Calculations on Ta dissolved in Co at 700 K with r²SCAN yield a Gibbs energy of GB segregation of -0.589 eV, a segregation energy at the most favourable site of -1.138 eV and a solute misfit volume of 6.799 Å³. Calculations on Co dissolved in Cu at 700 K with r²SCAN yield a Gibbs energy of GB segregation of -0.079 eV, a segregation energy at the most favourable site of -0.074 eV and a solute misfit volume of 0.419 Å³. Calculations on Bi dissolved in Ni at 800 K with r²SCAN yield a Gibbs energy of GB segregation of -1.13 eV, a segregation energy at the most favourable site of -1.53 eV and a solute misfit volume of 12.6 Å³. With r²SCAN, we obtain for Ge dissolved in Cu at 900 K a Gibbs energy of GB segregation of -0.376 eV, a segregation energy at the most favourable site of -0.565 eV and a solute misfit volume of 3.68 Å³.